DFT results

Task: estimate the r2SCAN+rVV10 result for CsSrInSe3 [Cmcm].
Answer: total magnetic moment 0.00 μB per formula unit

Q: What does revTPSS give for GeNi₂O₄ [Fd-3m] (remark: other calculations of this phase find no net moment)?
A: The total spin moment is 3.98 μB/formula unit.

Q: What does r2SCAN0 give for Sr₁₆Zr₇TeO₃₂ [P1]?
A: The total magnetic moment is 0.00 μB/formula unit.

Q: What does r2SCAN give for KLa₈AlTi₃Ta₈O₄₀ [P-1]?
A: The total spin moment is 0.00 μB/formula unit.

Task: estimate the r2SCAN result for V4SnTe [I4mm].
Answer: total spin moment per formula unit 0.00 μB

Task: estimate the r2SCAN+rVV10 result for thallium nickel iridium telluride (Tl₂Ni₃IrTe₆) [P-3m1].
Answer: net magnetic moment 0.00 μB per formula unit

Task: estimate the PBEsol result for TlTeF₅ [Pm].
Answer: total spin moment per formula unit 0.00 μB

Task: estimate the r2SCAN result for copper tin phosphide (Cu₂SnP) [R-3m].
Answer: magnetic moment per formula unit 0.00 μB